Calculated properties

B2 RhGa
functional: r²SCAN
net magnetic moment: 0.00 μB/formula unit

barium nickel arsenide Ba2NiAs2 (No. 194)
functional: r²SCAN
magnetic moment per formula unit: 1.3 μB